DFT results

Q: What does r2SCAN+rVV10 with HSE06 band edges give for Sr on Ag's site in AgAlSiSe4 (space group I-4) (in the growth that favours it most)?
A: The formation energy with Fermi level in mid gap is 2.07 eV.

Task: estimate the r2SCAN with HSE06 band edges result for Sb on O's site in La3SbO3 (space group C2/m) (site 4i at 0.06 0 0.2, in the growth that favours it most) (remark: further charges may be stable).
Answer: formation energy with Fermi level in mid gap 1.67 eV

Q: What does r2SCAN with HSE06 band edges give for an interstitial hydrogen atom in LaCuS$_{2}$ (space group P2$_{1}$/c) (at the chemical potential limit most favorable to the defect) (remark: further charges may be stable)?
A: The formation energy with Fermi level in mid gap is 1.68 eV.

Task: estimate the r2SCAN+rVV10 with HSE06 band edges result for a carbon substitutional on arsenic in AgAl$_{3}$As$_{2}$Te$_{2}$ (space group P-4m2) (at the chemical potential limit most favorable to the defect) (remark: further charges may be stable).
Answer: formation energy with Fermi level in mid gap 0.91 eV

Task: estimate the r2SCAN with HSE06 band edges result for a lithium substitutional on mercury in MgHgO$_{2}$ (space group R-3m) (reservoirs: phases into which the host would decompose) (remark: further charges may be stable).
Answer: formation energy with Fermi level in mid gap 2.25 eV

Q: What does r2SCAN with HSE06 band edges give for an oxygen vacancy defect in K$_{2}$Si$_{2}$O$_{5}$ (space group Cc) (4a (0.4, 0.08, 0.22), allowed μ$_{i}$ giving the lowest defect ΔH$_{f}$) (remark: further charges may be stable)?
A: The formation energy with Fermi level in mid gap is 0.75 eV.

Q: What does r2SCAN with HSE06 band edges give for a phosphorus self-interstitial in NaZnP (space group P4/nmm) (at the chemical potential limit most favorable to the defect)?
A: The formation energy with Fermi level in mid gap is 2.35 eV.

Task: estimate the r2SCAN with HSE06 band edges result for an interstitial hydrogen atom in NaLaGa$_{4}$S$_{8}$ (space group Fddd) (at the chemical potential limit most favorable to the defect).
Answer: formation energy with Fermi level in mid gap 1.30 eV

Q: What does r2SCAN with HSE06 band edges give for an interstitial hydrogen atom in clinopyroxene CaZnGe$_{2}$O$_{6}$ (at the chemical potential limit most favorable to the defect)?
A: The formation energy with Fermi level in mid gap is 0.27 eV.

Task: estimate the r2SCAN with HSE06 band edges result for Se vacancy in rock-salt MgSe (space group Fm-3m) (in the growth that favours it most) (remark: further charges may be stable).
Answer: formation energy with Fermi level in mid gap 0.14 eV

Q: What does r2SCAN with HSE06 band edges give for a magnesium substitutional on gallium in chalcopyrite AgGaSe$_{2}$ (at the chemical potential limit most favorable to the defect) (remark: further charges may be stable)?
A: The formation energy with Fermi level in mid gap is 0.27 eV.

Q: What does r2SCAN with HSE06 band edges give for interstitial Zr in Sr2Zr3O8 (space group C2/m) (in the growth that favours it most)?
A: The formation energy with Fermi level in mid gap is -2.71 eV.

Q: What does r2SCAN+rVV10 with HSE06 band edges give for a tellurium vacancy defect in ScInTe$_{3}$ (space group Cmc2$_{1}$) (4a (0, 0.06, 0.75), allowed μ$_{i}$ giving the lowest defect ΔH$_{f}$) (remark: further charges may be stable)?
A: The formation energy with Fermi level in mid gap is 1.52 eV.

Task: estimate the r2SCAN with HSE06 band edges result for an interstitial lithium atom in α-Sr$_{3}$(PO$_{4}$)$_{2}$ (space group R-3m) (at the chemical potential limit most favorable to the defect) (remark: further charges may be stable).
Answer: formation energy with Fermi level in mid gap 1.27 eV

Q: What does r2SCAN with HSE06 band edges give for a fluorine substitutional on sulfur in hexagonal Y$_{2}$O$_{2}$S (at the chemical potential limit most favorable to the defect)?
A: The formation energy with Fermi level in mid gap is -0.57 eV.

Task: estimate the r2SCAN with HSE06 band edges result for a lithium substitutional on zinc in BaZn$_{3}$V$_{2}$O$_{8}$(OH)$_{2}$ (space group R-3m) (at the chemical potential limit most favorable to the defect) (remark: further charges may be stable; By its imaginary polar vibration the perfect crystal would distort at 0 K, and these numbers are for the undistorted form).
Answer: formation energy with Fermi level in mid gap 0.07 eV